Task: estimate the DFT (r2SCAN) result for TiGaAl (I41/amd).
Answer: L* value 78, a* (CIELAB colour) -2, CIE 1976 b* coordinate 7 and C*ab 8

Q: What does DFT (r2SCAN) give for Gd2MnNi2 (Immm, No. 71)?
A: The bulk modulus is 80 GPa.

Task: estimate the DFT (r2SCAN) result for SrAuIn6 (P4/mmm, No. 123).
Answer: Re(ε) at 633 nm -7.2 and ε2 at 633 nm 24

Q: What does r2SCAN+rVV10 give for elpasolite caesium lithium yttrium chloride?
A: The rms vibrational amplitude of cesium along a single axis at T = 298 K is 0.150 Å, the rms vibrational amplitude of lithium along a single axis at T = 298 K is 0.174 Å, the rms vibrational amplitude of yttrium along a single axis at T = 298 K is 0.107 Å and the rms vibrational amplitude of chlorine along a single axis at T = 298 K is 0.149 Å.

Q: What does optB86b-vdW give for Ta2Al5Co (Cmmm, No. 65) (remark: not the ground state)?
A: The net magnetic moment μ is 0.29 μB per atom.

Q: What does r2SCAN + spin-orbit coupling give for ordered Hg0.5Cd0.5Te (Pbcn, No. 60)?
A: The spin splitting of the valence band is 0.00 meV, the valence-band spin-splitting coefficient α is 0.00 eV Å, the spin splitting ΔCB is 0.00 meV and the SOC-induced spin-splitting parameter α (conduction band) is 0.00 eV Å.

Q: What does DFT (r2SCAN) give for the (320) surface of ordered Cd0.5Zn0.5S (Pna2_1, No. 33)?
A: The surface formation energy is 0.46 J/m².

Q: What does DFT (r2SCAN) give for IrAg2Zn8 (Immm, No. 71)?
A: The bulk modulus is 111 GPa.